DFT results

tetragonal MnPd₈ in I4/mmm, ferromagnetic configuration | DFT (LDA) | net spin moment 0.51 Bohr magnetons per atom
tetragonal Pt₁₂CrHf₃ in P4/mmm | DFT (r2SCAN) | net spin moment 0.21 Bohr magnetons per atom
orthorhombic OsCaB₂ in Pnma | DFT (r2SCAN) | net spin moment 0.00 Bohr magnetons per atom
cubic AlRuSr₂O₆ in Fm3̄m | MS2 (remark: not the ground state) | net spin moment 0.30 Bohr magnetons per atom